CeMgF6 (space group Fm-3m) by r2SCAN+rVV10 → unit cell volume 565.8 Å³, number of formula units Z 4
MgCrRh2 (space group P4/mmm) by AM05 → volume of the unit cell 55.41 Å³, number of formula units Z 1
Hf2PdAu3 (space group P4mm) by r2SCAN+D3(BJ)+SOC → cell volume (Z = 1) 105.4 Å³, volume per atom 17.57 Å³
V7O13 (space group P-1) by r2SCAN+U → unit cell volume (40 atoms) 402.8 Å³, volume per atom 10.07 Å³
ordered Sn0.5Si0.5O2 (space group C2) by DFT (PBE) → unit-cell volume (24 atoms) 439.6 Å³
LaCuSnTeSe2 (space group Cmcm) by r2SCAN+rVV10 → volume of the unit cell (Z = 4) 660.0 Å³
Sr6Gd2Al4O15 (space group C2) by DFT (r2SCAN) → cell volume 786.8 Å³, number of atoms in the cell 54
BiTlTe2 (space group I4/mcm) by PET-MAD-S 1.6 (machine-learned potential) → unit cell volume 579.3 Å³, number of atoms in the cell 16, volume per atom 36.21 Å³
Sn2Ge3SeTe4 (space group Cm) by DFT (PBEsol) → volume of the unit cell 548.9 Å³, number of formula units Z 2, volume per atom 27.44 Å³
CuInSb (space group Fmmm) by SG4 → unit-cell volume (24 atoms) 480.5 Å³, volume per atom 20.02 Å³
Sc2IrCo (space group Fm-3m) by SCAN+rVV10 → unit-cell volume 255.2 Å³, number of atoms in the cell 16
Mg3SnS4 (space group P4/mmm) by r2SCAN+SOC → volume of the conventional unit cell 157.2 Å³, number of formula units Z 1
AgMgCuSe2 (space group P2/c) by DFT (r2SCAN) → conventional cell volume 222.7 Å³, number of atoms in the cell 10
V2Rh5Si (space group Pbam) by DFT (r2SCAN) → volume of the unit cell 213.3 Å³, number of formula units Z 2
ordered AlP0.4As0.6 (space group Imm2) by GFN1-xTB (tight binding) → unit cell volume (20 atoms) 430.0 Å³
PtAg3 (space group Pm-3m) by BLYP → cell volume V (Z = 1) 73.67 Å³, volume per atom 18.42 Å³
SrCaTi2O6 (space group P4mm) by rigid-ion Morse (force field) (remark: doubtful) → volume of the unit cell 117.3 Å³, number of formula units Z 1
CrFe2Rh (space group I4/mmm) by DFT (r2SCAN) → cell volume 103.8 Å³, number of atoms in the cell 8, volume per atom 12.97 Å³
Mg2PtCu (space group P4/mmm) by DFT (r2SCAN) → volume of the conventional unit cell (4 atoms) 61.41 Å³
Li6CoAl3 (space group P4mm) by DFT (PBE) → volume of the conventional unit cell (10 atoms) 161.6 Å³
Sr2MnZn2As2O2 (space group I4/mmm) by DFT (r2SCAN) → volume of the unit cell (18 atoms) 318.2 Å³
ordered Si0.5Sn0.5 (space group P-6m2) by GFN1-xTB (tight binding) → volume of the conventional unit cell 109.0 Å³, number of atoms in the cell 4, volume per atom 27.25 Å³
fcc copper by PET-MAD-S 1.6 (machine-learned potential) → unit cell volume (4 atoms) 45.85 Å³
Ba3CaTe2S3 (space group P63/mcm) by DFT (r2SCAN) → cell volume 566.8 Å³, number of formula units Z 2
Sc6YGa3N10 (space group Amm2) by DFT (PBEsol) → unit cell volume (40 atoms) 442.5 Å³, volume per atom 11.06 Å³
CuAg3Si2Se6 (space group P1) by PET-OMat-S (machine-learned potential) → cell volume V (Z = 1) 292.6 Å³
CoNiZnO4 (space group Imma) by DFT (PBEsol) → cell volume V (28 atoms) 266.3 Å³, volume per atom 9.509 Å³
GeSi2 (space group Cm) by DFT (PBEsol) → cell volume 503.2 Å³, number of formula units Z 8
Ta2PdPtGe2 (space group Pmc21) by MACE-MPA-0 (machine-learned potential) → conventional cell volume (12 atoms) 191.2 Å³
MgZrTe2I2 (space group P-3m1) by r2SCAN+D4 → conventional cell volume 200.8 Å³, number of atoms in the cell 6, volume per atom 33.46 Å³
Cs2InBiBr6 (space group Fm-3m) by DFT (PBEsol) → volume of the unit cell 1583 Å³, number of atoms in the cell 40
FeNi3 (space group Cmmm) by EAM (force field) → cell volume V 88.46 Å³, number of formula units Z 2, volume per atom 11.06 Å³